HSE06 run on Cr₄WF₁₂ (I4/mmm, #139) finished: largest unsigned sphere-projected magnetic moment among chromium sites = 3.11 μ_B, largest unsigned sphere-projected magnetic moment among tungsten sites = 1.11 μ_B
r²SCAN+U run on K₃Ca₂VF₉ (P-3m1, #164) finished: absolute value of the nuclear quadrupole coupling constant of vanadium = 0.186 MHz, highest V NQR frequency = 0.040 MHz